monoclinic LiCePa2Se4 (No. 10); DFT-r2SCAN; cell volume V (8 atoms): 198.2 Å³
trigonal ReWMoO9 (No. 156); PET-MAD-S 1.6 (machine-learned potential); unit-cell volume (12 atoms): 161.6 Å³
orthorhombic In4As3Bi (No. 38); PET-OMAD-S (machine-learned potential); unit cell volume: 488.0 Å³; number of atoms in the cell: 16; volume per atom: 30.50 Å³
orthorhombic Mo2Rh4CoNi (No. 46); MACE-MPA-0 (machine-learned potential); cell volume V: 436.0 Å³; number of formula units Z: 4
Ge3Si7 (R3m); Tersoff (force field); unit cell volume (hexagonal axes): 623.1 Å³; number of atoms in the cell: 30
tetragonal LaCu2Au (No. 123); DFT-PBEsol; cell volume: 77.43 Å³; number of atoms in the cell: 4
monoclinic TlGaO2 (No. 5); r2SCAN+rVV10; conventional cell volume (Z = 4): 245.6 Å³
tetragonal ordered In0.2Ga0.4Al0.4As (No. 119); PBEsol+D3(BJ); cell volume V: 463.3 Å³; number of atoms in the cell: 20
trigonal B6NP2As3 (No. 156); GFN1-xTB (tight binding); unit cell volume: 139.1 Å³; number of atoms in the cell: 12; volume per atom: 11.59 Å³
monoclinic BaSr2Tl3S3Cl3 (No. 8); r2SCAN+rVV10; unit cell volume: 747.9 Å³; number of atoms in the cell: 24
trigonal GaB2NP2 (No. 156); AM05; unit cell volume: 71.09 Å³; number of formula units Z: 1
cubic ordered Mg0.75Zn0.25Se (No. 215); DFT-PBEsol; conventional cell volume (8 atoms): 201.4 Å³